First-principles data

Crystal; Space group; Functional; Result
Ba5Sr7Sc2In2Ir4O24; P2; DFT-r2SCAN; "cell volume (44 atoms) 644.2 Å³; volume per atom 14.64 Å³"
Cs2Ag2SeTe; P4mm; DFT (LDA); "cell volume 178.5 Å³; number of formula units Z 1; volume per atom 29.75 Å³"
AlGa₂Sb₃; No. 156; DFT-r2SCAN; "cell volume 174.7 Å³; number of atoms in the cell 6"
wurtzite GaP; No. 186; DFT-r2SCAN; "cell volume (4 atoms) 81.01 Å³; volume per atom 20.25 Å³"
ZrNbSi₂O₈; No. 119; DFT-PBE; "cell volume (Z = 2) 264.8 Å³; volume per atom 11.03 Å³"
Tc₃La₂O₉; No. 164; DFT-r2SCAN; cell volume (Z = 1) 181.9 Å³
Cd3Mg2Se4Te; R3m; DFT-HSE06; "cell volume (hexagonal axes) 876.4 Å³; number of formula units Z 3; volume per atom 29.21 Å³"
AlCu₇; No. 225; DFT-r2SCAN; "cell volume 376.6 Å³; number of formula units Z 4; volume per atom 11.77 Å³"
BAlNSb; No. 25; PET-MAD-S 1.6 (machine-learned potential); "cell volume 58.49 Å³; number of formula units Z 1"
AlB2-type YB₂; -; PET-OMat-S (machine-learned potential); "cell volume 36.27 Å³; number of atoms in the cell 3; volume per atom 12.09 Å³"
Rh₂TaYSb₂; No. 31; DFT-r2SCAN; "cell volume 254.0 Å³; number of formula units Z 2"
cotunnite-type CaH₂; No. 62; DFT-r2SCAN; "cell volume 141.5 Å³; number of atoms in the cell 12"
MoNb₆; No. 12; DFT-r2SCAN; cell volume (14 atoms) 246.8 Å³
RbVN2; Cmce; DFT-r2SCAN; cell volume (32 atoms) 594.2 Å³
Na₆O₅AsCl; No. 216; DFT-r2SCAN; cell volume (52 atoms) 859.0 Å³
ScTi3N; Pmn21; DFT-r2SCAN; "cell volume (10 atoms) 157.7 Å³; volume per atom 15.77 Å³"